{"compound": "tetragonal Sc2MgAg", "space_group": "P4mm", "method": "DFT (r2SCAN)", "energy above the convex hull [meV per atom]": 23, "cohesive energy [eV per atom]": 3.29, "electronic density of states at the Fermi level N(E_F) [per eV per atom]": 0.31, "unrenormalised electronic heat capacity coefficient [mJ/(mol K²)]": 2.92, "density ρ [g/cm^3]": 4.30}
{"compound": "orthorhombic FeNi2Rh3", "space_group": "Cmmm", "method": "DFT (r2SCAN)", "energy above the convex hull [meV per atom]": 60, "cohesive energy [eV per atom]": 5.08, "electronic density of states at the Fermi level N(E_F) [per eV per atom]": 0.83, "unrenormalised electronic heat capacity coefficient [mJ/(mol K²)]": 11.70, "density ρ [g/cm^3]": 10.49}
{"compound": "orthorhombic W3Mo", "space_group": "Cmmm", "method": "DFT (r2SCAN)", "energy above the convex hull [meV per atom]": 5, "cohesive energy [eV per atom]": 7.38, "electronic density of states at the Fermi level N(E_F) [per eV per atom]": 0.41, "unrenormalised electronic heat capacity coefficient [mJ/(mol K²)]": 3.84, "density ρ [g/cm^3]": 16.96, "formation energy per atom including spin-orbit coupling [eV per atom]": 0.006}
{"compound": "tetragonal Ni4Au5", "space_group": "I4/mmm", "method": "PBEsol+DMFT", "electronic specific heat coefficient [mJ/(mol K²)]": 55.836}
{"compound": "hexagonal Nb2BP", "space_group": "P6_3/mmc", "method": "PBEsol+DMFT", "electronic specific heat coefficient [mJ/(mol K²)]": 3.008}
{"compound": "amorphous Fe56Nb20B13Ga11", "method": "DFT (r2SCAN)", "remark": "a learned potential made the glass", "vibrational entropy S_vib at room temperature [k_B per atom]": 3.39, "vibrational zero-point energy [meV per atom]": 42.5}
{"compound": "CaLaAgTe2Se", "space_group": "Cmcm", "method": "r2SCAN+rVV10", "entropy of lattice vibrations at 50 K [J/(mol K)]": 45.6, "entropy of lattice vibrations at 100 K [J/(mol K)]": 116.4, "entropy of lattice vibrations at 200 K [J/(mol K)]": 209.4, "entropy of lattice vibrations at 298 K [J/(mol K)]": 267.0, "entropy of lattice vibrations at 600 K [J/(mol K)]": 370.2, "entropy of lattice vibrations at 1000 K [J/(mol K)]": 446.4}
{"compound": "tetragonal HfSiO4", "space_group": "I4_1/amd", "method": "DFT (r2SCAN)", "C_V,m at 50 K [J/(mol K)]": 9.6, "C_V,m at 100 K [J/(mol K)]": 34.8, "C_V,m at 200 K [J/(mol K)]": 75.6, "C_V,m at 298 K [J/(mol K)]": 99.6, "C_V,m at 600 K [J/(mol K)]": 130.8, "C_V,m at 1000 K [J/(mol K)]": 142.2}
{"compound": "tetragonal ZnMn2F6", "space_group": "P4_2/mnm", "method": "r2SCAN+U", "C_V,m at 50 K [J/(mol K)]": 38.7, "C_V,m at 100 K [J/(mol K)]": 101.7, "C_V,m at 200 K [J/(mol K)]": 171.0, "C_V,m at 298 K [J/(mol K)]": 196.2, "C_V,m at 600 K [J/(mol K)]": 216.9, "C_V,m at 1000 K [J/(mol K)]": 221.4}
{"compound": "trigonal Sn2TiTe6", "space_group": "P-3m1", "method": "PBEsol+DMFT", "electronic specific heat coefficient [mJ/(mol K²)]": 8.541}
{"compound": "triclinic RbAg3Br6", "space_group": "P1", "method": "r2SCAN+rVV10", "energy above the convex hull [meV per atom]": 47, "cohesive energy [eV per atom]": 2.58, "electronic density of states at the Fermi level N(E_F) [per eV per atom]": 0.14, "unrenormalised electronic heat capacity coefficient [mJ/(mol K²)]": 3.4, "density ρ [g/cm^3]": 5.04}
{"compound": "hexagonal Zn2NiSi", "space_group": "P6_3/mmc", "method": "PBEsol+DMFT", "electronic specific heat coefficient [mJ/(mol K²)]": 3.868}
{"compound": "orthorhombic BaCo2Si", "space_group": "Pmmn", "method": "PBEsol+DMFT", "electronic specific heat coefficient [mJ/(mol K²)]": 57.52}
{"compound": "Ca3RuBr3", "space_group": "P21/m", "method": "r2SCAN+rVV10", "energy above the convex hull [meV per atom]": 33, "cohesive energy [eV per atom]": 3.98, "electronic density of states at the Fermi level N(E_F) [per eV per atom]": 0.24, "unrenormalised electronic heat capacity coefficient [mJ/(mol K²)]": 3.92, "density ρ [g/cm^3]": 3.65}
{"compound": "orthorhombic Sc5In2Ga2", "space_group": "Cmce", "method": "DFT (r2SCAN)", "energy above the convex hull [meV per atom]": 57, "cohesive energy [eV per atom]": 3.95, "electronic density of states at the Fermi level N(E_F) [per eV per atom]": 0.78, "unrenormalised electronic heat capacity coefficient [mJ/(mol K²)]": 16.65, "density ρ [g/cm^3]": 4.96}
{"compound": "tetragonal Fe6Ge2N", "space_group": "P4/mmm", "method": "DFT (r2SCAN)", "energy above the convex hull [meV per atom]": 87, "cohesive energy [eV per atom]": 4.51, "electronic density of states at the Fermi level N(E_F) [per eV per atom]": 0.44, "unrenormalised electronic heat capacity coefficient [mJ/(mol K²)]": 9.36, "density ρ [g/cm^3]": 7.77}
{"compound": "hexagonal TiZrCGe", "space_group": "P-6m2", "method": "PBEsol+DMFT", "electronic specific heat coefficient [mJ/(mol K²)]": 3.508}
{"compound": "orthorhombic Ca3TaN3", "space_group": "Cmcm", "method": "DFT (r2SCAN)", "entropy of lattice vibrations at 50 K [J/(mol K)]": 10.5, "entropy of lattice vibrations at 100 K [J/(mol K)]": 42.0, "entropy of lattice vibrations at 200 K [J/(mol K)]": 110.6, "entropy of lattice vibrations at 298 K [J/(mol K)]": 163.8, "entropy of lattice vibrations at 600 K [J/(mol K)]": 273.0, "entropy of lattice vibrations at 1000 K [J/(mol K)]": 359.1}
{"compound": "tetragonal Sc5Si4", "space_group": "P4_12_12", "method": "r2SCAN, harmonic", "S_vib(298 K, r2SCAN) [J/(mol K)]": 229.5, "largest vibrational wavenumber at the Brillouin-zone centre (r2SCAN, LO shift omitted) [1/cm]": 379, "r2SCAN imaginary soft-mode frequency (most negative value, 0 if none) [1/cm]": 0, "softest optical mode frequency at the Γ point (r2SCAN, negative for an unstable mode) [1/cm]": 96, "centre of gravity of the r²SCAN vibrational density of states [1/cm]": 228, "zero-point energy (ZPE) calculated with r2SCAN [meV per atom]": 42.5}
{"compound": "Y2NiPd", "space_group": "Pmc21", "method": "DFT (r2SCAN)", "energy above the convex hull [meV per atom]": 18, "cohesive energy [eV per atom]": 4.88, "electronic density of states at the Fermi level N(E_F) [per eV per atom]": 0.71, "unrenormalised electronic heat capacity coefficient [mJ/(mol K²)]": 6.68, "density ρ [g/cm^3]": 6.72}
{"compound": "tetragonal Nb5Fe", "space_group": "P4/mmm", "system": "under biaxial strain of -0.8% in the (001) plane", "method": "PBEsol+DMFT", "electronic specific heat coefficient [mJ/(mol K²)]": 19.926}
{"compound": "orthorhombic La2Ni2Si", "space_group": "Immm", "method": "r2SCAN+rVV10, harmonic, at constant volume", "harmonic heat capacity C_V at 298 K (r2SCAN) [J/(mol K)]": 119.5}
{"compound": "tetragonal NiPt3", "space_group": "P4/mmm", "method": "DFT (r2SCAN)", "entropy of lattice vibrations at 50 K [J/(mol K)]": 17.2, "entropy of lattice vibrations at 100 K [J/(mol K)]": 54.8, "entropy of lattice vibrations at 200 K [J/(mol K)]": 112.4, "entropy of lattice vibrations at 298 K [J/(mol K)]": 149.6, "entropy of lattice vibrations at 600 K [J/(mol K)]": 217.6, "entropy of lattice vibrations at 1000 K [J/(mol K)]": 268.4}
{"compound": "rhombohedral RbBiF6", "space_group": "R-3", "method": "DFT (r2SCAN)", "entropy of lattice vibrations at 50 K [J/(mol K)]": 45.6, "entropy of lattice vibrations at 100 K [J/(mol K)]": 107.2, "entropy of lattice vibrations at 200 K [J/(mol K)]": 198.4, "entropy of lattice vibrations at 298 K [J/(mol K)]": 263.2, "entropy of lattice vibrations at 600 K [J/(mol K)]": 392.0, "entropy of lattice vibrations at 1000 K [J/(mol K)]": 491.2}